{"formula": "TiTa₅C₃N", "sg": "P1", "xc": "r2SCAN meta-GGA", "total magnetization per formula unit [μB]": 0.00}
{"formula": "TiVNb₂O₈", "sg": "Immm", "xc": "DFT (PBEsol)", "remark": "another spin order may be lower", "total magnetization per formula unit [μB]": 2.43}
{"formula": "LaCrTeO6", "sg": "P-31c", "xc": "HSE06 hybrid DFT", "remark": "other calculations of this phase find no net moment", "total magnetization per formula unit [μB]": 3.00}
{"formula": "VRhPd₆", "sg": "P4/mmm", "xc": "DFT-LDA", "total magnetization per formula unit [μB]": 0.00}
{"formula": "FeCo₂Te₄", "sg": "C2/m", "xc": "DFT (PBE)", "remark": "another spin order may be lower", "total magnetization per formula unit [μB]": 1.39}
{"formula": "AlTi₂O₄", "sg": "Fd-3m", "xc": "r²SCAN+U", "total magnetization per formula unit [μB]": 0.00}
{"formula": "CrAg₅", "sg": "Cmmm", "xc": "MS0", "total magnetization per formula unit [μB]": 0.00}
{"formula": "Na₇LiO₄", "sg": "P4₂/mmc", "xc": "r2SCAN meta-GGA", "total magnetization per formula unit [μB]": 0.00}
{"formula": "GaSnS3", "sg": "P-31m", "xc": "r²SCAN+rVV10", "total magnetization per formula unit [μB]": 0.00}
{"formula": "Sr₂NiRhO₆", "sg": "Fm-3m", "xc": "r²SCAN+U", "total magnetization per formula unit [μB]": 0.00}
{"formula": "AgPdCrF₆", "sg": "R3", "xc": "r²SCAN+U+rVV10", "total magnetization per formula unit [μB]": 0.00}
{"formula": "Tl₂SrTiS₄", "sg": "P2₁2₁2", "xc": "r²SCAN+rVV10", "total magnetization per formula unit [μB]": 0.00}
{"formula": "Na3Pu4O12", "sg": "P-1", "xc": "r2SCAN meta-GGA", "total magnetization per formula unit [μB]": 5.00}
{"formula": "Ti2Si2O7", "sg": "C2/m", "xc": "r2SCAN meta-GGA", "total magnetization per formula unit [μB]": 0.00}
{"formula": "HgPb₂Bi₂", "sg": "I4/mmm", "xc": "r²SCAN+rVV10", "total magnetization per formula unit [μB]": 0.00}
{"formula": "Ba24ZrSn7O40", "sg": "I-4m2", "xc": "HSE06 hybrid DFT", "total magnetization per formula unit [μB]": 0.00}
{"formula": "Na₄NiO₄", "sg": "P-1", "xc": "r2SCAN meta-GGA", "total magnetization per formula unit [μB]": 2.00}
{"formula": "FeMnPdNi", "sg": "Pmmm", "xc": "PW91", "remark": "another spin order may be lower", "total magnetization per formula unit [μB]": 7.64}
{"formula": "CsKTeI₄", "sg": "Pmmm", "xc": "r2SCAN meta-GGA", "total magnetization per formula unit [μB]": 0.00}
{"formula": "Nb₄ReOs₃", "sg": "Im-3m", "xc": "DFT (PBE)", "total magnetization per formula unit [μB]": 0.00}
{"formula": "Rh₅Ge₃", "sg": "Pbam", "xc": "r2SCAN meta-GGA", "total magnetization per formula unit [μB]": 0.00}
{"formula": "Al₂PuCl₈", "sg": "C2/c", "xc": "r²SCAN+rVV10", "total magnetization per formula unit [μB]": 6.00}
{"formula": "NaAuTe₂", "sg": "P2₁/c", "xc": "r²SCAN+rVV10", "total magnetization per formula unit [μB]": 0.00}
{"formula": "LiNiCuZnSb2", "sg": "I212121", "xc": "r2SCAN meta-GGA", "total magnetization per formula unit [μB]": 0.00}